{"formula": "trigonal In4Bi", "sg": "P-3m1, trigonal", "case": "under uniaxial strain of -0.8% in the [1-100] direction", "xc": "MACE-MPA-0 (machine-learned potential)", "strain energy per atom [meV per atom]": 0.054, "uniaxial stress σ (positive in tension) [GPa]": -0.084}
{"formula": "monoclinic RuPSe", "sg": "P2_1/c, monoclinic", "case": "under biaxial strain of +2.25% in the (001) plane", "xc": "PET-OMat-S (machine-learned potential)", "strain energy per atom [meV per atom]": 19.02, "mean in-plane stress (negative in compression) [GPa]": 7.693}
{"formula": "rhombohedral Fe5Co2Pt", "sg": "R3m, rhombohedral", "case": "under biaxial strain of +4.5% in the (0001) plane", "xc": "CHGNet 0.3.0 (machine-learned potential)", "strain energy per atom [meV per atom]": 35.32, "mean in-plane stress (negative in compression) [GPa]": 10.35}
{"formula": "cubic TaMnCoAl", "sg": "F-43m, cubic", "case": "under biaxial strain of +0.8% in the (110) plane", "xc": "PBEsol", "strain energy per atom [meV per atom]": 2.148, "mean in-plane stress (negative in compression) [GPa]": 3.421}
{"formula": "cubic BaCuTiH6", "sg": "F-43m, cubic", "case": "under uniaxial strain of -0.5% in the [111] direction", "xc": "PET-OMat-S (machine-learned potential)", "strain energy per atom [meV per atom]": 0.064, "uniaxial stress σ (positive in tension) [GPa]": -0.371}
{"formula": "KMgBiI6", "sg": "P312", "case": "+1.5% biaxial strain in the (0001) plane, other dimensions held", "xc": "r2SCAN+rVV10", "strain energy per atom [meV per atom]": 2.513, "mean in-plane stress (negative in compression) [GPa]": 0.627}
{"formula": "tetragonal Sc2FeGa4Sn2", "sg": "I4/mmm, tetragonal", "case": "under biaxial strain of +0.75% in the (001) plane", "xc": "r²SCAN", "strain energy per atom [meV per atom]": 1.072, "mean in-plane stress (negative in compression) [GPa]": 1.191}
{"formula": "cubic AlB3N4", "sg": "P-43m, cubic", "case": "under uniaxial strain of -1.5% in the [111] direction", "xc": "r²SCAN", "strain energy per atom [meV per atom]": 3.639, "uniaxial stress σ (positive in tension) [GPa]": -10.78}
{"formula": "orthorhombic BaAsF", "sg": "Cmcm, orthorhombic", "case": "under biaxial strain of +1% in the (001) plane", "xc": "PET-MAD-S 1.6 (machine-learned potential)", "strain energy per atom [meV per atom]": 1.417, "mean in-plane stress (negative in compression) [GPa]": 0.906}
{"formula": "tetragonal PbTiO3", "sg": "P4mm", "case": "+2% biaxial strain in the (100) plane", "xc": "PBEsol", "strain energy per atom [meV per atom]": 4.313, "mean in-plane stress (negative in compression) [GPa]": 2.586}
{"formula": "orthorhombic Ga3AlPAs3", "sg": "Amm2, orthorhombic", "case": "under biaxial strain of -0.75% in the (001) plane", "xc": "GFN1-xTB (tight binding)", "strain energy per atom [meV per atom]": 0.668, "mean in-plane stress (negative in compression) [GPa]": -0.666}
{"formula": "hexagonal LuCuSi", "sg": "P6_3mc, hexagonal", "case": "under biaxial strain of +3% in the (0001) plane", "xc": "PET-OMat-S (machine-learned potential)", "strain energy per atom [meV per atom]": 14.72, "mean in-plane stress (negative in compression) [GPa]": 5.018}
{"formula": "monoclinic GaAl3As2PSb", "sg": "Pm, monoclinic", "case": "under biaxial strain of +1% in the (001) plane", "xc": "GFN1-xTB (tight binding)", "strain energy per atom [meV per atom]": 1.814, "mean in-plane stress (negative in compression) [GPa]": 1.214}
{"formula": "LiCuGa2Se2S2", "sg": "C2", "case": "-1.2% biaxial strain in the (010) plane", "xc": "r²SCAN", "strain energy per atom [meV per atom]": 1.373, "mean in-plane stress (negative in compression) [GPa]": -0.907}
{"formula": "monoclinic AgPbBr3", "sg": "Pm, monoclinic", "case": "+2.4% biaxial (001) strain at constant perpendicular cell length", "xc": "r²SCAN", "strain energy per atom [meV per atom]": 5.469, "mean in-plane stress (negative in compression) [GPa]": 0.899}
{"formula": "In5Ga2P5As2", "sg": "R3m", "case": "+1.5% biaxial strain in the (0001) plane, other dimensions held", "xc": "PBEsol", "strain energy per atom [meV per atom]": 5.317, "mean in-plane stress (negative in compression) [GPa]": 2.229}
{"formula": "Al4PAs3", "sg": "R3m", "case": "+2% biaxial strain in the (0001) plane", "xc": "PBEsol", "strain energy per atom [meV per atom]": 8.735, "mean in-plane stress (negative in compression) [GPa]": 3.100}
{"formula": "HfAu5Zn4", "sg": "P4/mmm", "case": "+2% biaxial strain in the (001) plane", "xc": "MACE-MPA-0 (machine-learned potential)", "strain energy per atom [meV per atom]": 2.952, "mean in-plane stress (negative in compression) [GPa]": 1.438}
{"formula": "LiNbO3-type zinc metagermanate", "case": "under biaxial strain of -0.8% in the (11-20) plane", "xc": "LDA", "strain energy per atom [meV per atom]": 1.416, "mean in-plane stress (negative in compression) [GPa]": -3.063}
{"formula": "In3GaAs3Sb", "sg": "Pm", "case": "-0.75% uniaxial strain along [001]", "xc": "HSE06", "strain energy per atom [meV per atom]": 0.416, "uniaxial stress σ (positive in tension) [GPa]": -0.608}
{"formula": "2H-silver", "case": "under biaxial strain of +1% in the (11-20) plane", "xc": "PET-OMat-S (machine-learned potential)", "strain energy per atom [meV per atom]": 1.256, "mean in-plane stress (negative in compression) [GPa]": 1.054}
{"formula": "MgCd5S6", "sg": "Cm", "case": "-3.6% biaxial strain in the (010) plane", "xc": "r²SCAN", "strain energy per atom [meV per atom]": 17.29, "mean in-plane stress (negative in compression) [GPa]": -3.014}
{"formula": "ZnSnGePAs", "sg": "P1", "case": "-2% biaxial strain in the (001) plane", "xc": "r²SCAN", "strain energy per atom [meV per atom]": 8.070, "mean in-plane stress (negative in compression) [GPa]": -3.026}
{"formula": "monoclinic Ca4FeNi2C5", "sg": "C2/m, monoclinic", "case": "under biaxial strain of +3% in the (001) plane", "xc": "MACE-MPA-0 (machine-learned potential)", "remark": "not the ground state", "strain energy per atom [meV per atom]": 6.890, "mean in-plane stress (negative in compression) [GPa]": 2.290}
{"formula": "W2ZnO4", "sg": "Fd-3m", "case": "-2.25% biaxial strain in the (111) plane, other dimensions held", "xc": "PBEsol", "remark": "doubtful: two programs disagree under PBEsol", "strain energy per atom [meV per atom]": 18.39}
{"formula": "CdHgZn2S4", "sg": "R3m", "case": "-4.5% uniaxial strain along [11-20]", "xc": "r²SCAN", "strain energy per atom [meV per atom]": 9.401, "uniaxial stress σ (positive in tension) [GPa]": -3.016}
{"formula": "trigonal Ga3AlSe3S", "sg": "P3m1, trigonal", "case": "under biaxial strain of -1.5% in the (0001) plane", "xc": "r2SCAN+D3(BJ)", "strain energy per atom [meV per atom]": 4.727, "mean in-plane stress (negative in compression) [GPa]": -2.089}
{"formula": "double perovskite Ba2ScSbO6", "case": "under biaxial strain of +1.5% in the (001) plane", "xc": "N12", "strain energy per atom [meV per atom]": 5.414, "mean in-plane stress (negative in compression) [GPa]": 4.304}
{"formula": "SnSi6C", "sg": "Pm", "case": "-1.5% biaxial strain in the (100) plane", "xc": "r²SCAN", "strain energy per atom [meV per atom]": 6.435, "mean in-plane stress (negative in compression) [GPa]": -3.770}
{"formula": "hexagonal Zr2NiSbP", "sg": "P6_3/mmc, hexagonal", "case": "+3.6% biaxial (0001) strain at constant perpendicular cell length", "xc": "MACE-MPA-0 (machine-learned potential)", "strain energy per atom [meV per atom]": 42.07, "mean in-plane stress (negative in compression) [GPa]": 9.207}
{"formula": "rhombohedral HgBe3S3Se", "sg": "R3m, rhombohedral", "case": "uniaxial strain ∥ [11-20]: +2%, transverse dimensions constant", "xc": "vdW-DF2", "strain energy per atom [meV per atom]": 2.240, "uniaxial stress σ (positive in tension) [GPa]": 1.950}
{"formula": "alpha-SnS", "sg": "Pnma", "case": "+2% biaxial strain in the (100) plane", "xc": "LAK", "strain energy per atom [meV per atom]": 4.221, "mean in-plane stress (negative in compression) [GPa]": 1.092}